Computed values

* Re2La3O9 (P-1, #2): r2SCAN K/μ 2.34, longitudinal wave speed cL 5.33 km s⁻¹, sound velocity vT (shear mode) 2.78 km s⁻¹, mean sound velocity vm 3.11 km s⁻¹, θD 385 K, minimum lattice thermal conductivity 1.0 W/mK